DFT results

Crystal; Space group; Functional; Net magnetic moment per formula unit [μB]
Sc6Hf2CrC8; P-31m; DFT (r2SCAN); 0.00
intermetallic WCr2; I4/mmm; DFT (r2SCAN); 0.00
KAgAc2Se4; R-3m; DFT (r2SCAN); 0.00
Hf6Be22B; Fm-3m; DFT (r2SCAN); 0.00